First-principles data

formula & symmetry & method & result \\
\hline
Fe1 Pt3 Sc4 & #123 & DFT-r2SCAN & L* value 78; CIELAB a* -1; b* coordinate in CIELAB colour space 17; chroma C* 17 \\
Ge1 In4 S3 & #59 & r²SCAN+rVV10 & L* value 66; CIELAB a* -1; b* coordinate in CIELAB colour space -3; chroma C* 3 \\
Cd1 Ce1 Sn2 & #123 & DFT-r2SCAN & L* value 84; b* coordinate in CIELAB colour space 5; chroma C* 5 \\
PdAu2Bi4 & C2/m & r²SCAN+rVV10 & L* value 89; CIELAB a* -1; b* coordinate in CIELAB colour space 7; chroma C* 7 \\
Fe1 Ga1 Ru2 & #225 & DFT-r2SCAN & L* value 82; CIELAB a* 3; b* coordinate in CIELAB colour space -2; chroma C* 4 \\
Ir3 Rh3 V2 & #6 & DFT-r2SCAN & L* value 87; CIELAB a* -1; b* coordinate in CIELAB colour space -2; chroma C* 2 \\
SrMgPt2Zn & I-4m2 & DFT-r2SCAN & L* value 78; CIELAB a* -2; b* coordinate in CIELAB colour space 1; chroma C* 3 \\
Ag6 Al3 Ga2 & #166 & DFT-r2SCAN & L* value 90; CIELAB a* 0.00; b* coordinate in CIELAB colour space 0.00; chroma C* 0.00 \\
Rh3Si2 & P-3m1 & DFT-r2SCAN & L* value 76; CIELAB a* 1; b* coordinate in CIELAB colour space 5; chroma C* 5 \\
B1 P1 Ta4 & #124 & DFT-r2SCAN & L* value 78; CIELAB a* 1; b* coordinate in CIELAB colour space 2; chroma C* 3 \\
Ga2 Ti3 W1 & #123 & DFT-r2SCAN & L* value 79; CIELAB a* -2; b* coordinate in CIELAB colour space 3; chroma C* 3 \\
In1 Pd5 Zn4 & #123 & DFT-r2SCAN & L* value 79; CIELAB a* 6; b* coordinate in CIELAB colour space 14; chroma C* 16 \\
In7 Sr1 & #225 & DFT-r2SCAN & L* value 94; CIELAB a* 0.00; b* coordinate in CIELAB colour space 1; chroma C* 1 \\
Ti3Si & I4/mmm & DFT-r2SCAN & L* value 78; CIELAB a* -1; b* coordinate in CIELAB colour space -1; chroma C* 2 \\
Ca2Ag4GaAl3 & P-4m2 & DFT-r2SCAN & L* value 91; CIELAB a* -4; b* coordinate in CIELAB colour space 9; chroma C* 10 \\
Ba2 Cu1 Pt4 Zn3 & #115 & DFT-r2SCAN & L* value 75; CIELAB a* 5; b* coordinate in CIELAB colour space 2; chroma C* 5 \\
As2 Ca1 Pt5 & #71 & DFT-r2SCAN & L* value 76; CIELAB a* -1; b* coordinate in CIELAB colour space 6; chroma C* 6 \\
Cu3CdFe4O12 & Im-3 & r²SCAN+U & L* value 58; CIELAB a* 5; b* coordinate in CIELAB colour space -6; chroma C* 8 \\
Ir1 Mo1 Ni1 & #11 & DFT-r2SCAN & L* value 83; CIELAB a* 2; b* coordinate in CIELAB colour space -1; chroma C* 3 \\
Pd6CuIn & P4/mmm & DFT-r2SCAN & L* value 84; CIELAB a* -1; b* coordinate in CIELAB colour space 5; chroma C* 5 \\
Rh5 Y1 Zr4 & #123 & DFT-r2SCAN & L* value 71; CIELAB a* 4; b* coordinate in CIELAB colour space 8; chroma C* 9 \\
Nb2 Ta1 Zn1 & #123 & DFT-r2SCAN & L* value 81; CIELAB a* 0.00; b* coordinate in CIELAB colour space 3; chroma C* 3 \\
Cu1 Ge4 La2 Ni3 & #115 & DFT-r2SCAN & L* value 72; CIELAB a* -2; b* coordinate in CIELAB colour space 4; chroma C* 4 \\
Al1 La2 Pd3 & #194 & DFT-r2SCAN & L* value 81; CIELAB a* -1; b* coordinate in CIELAB colour space 9; chroma C* 9 \\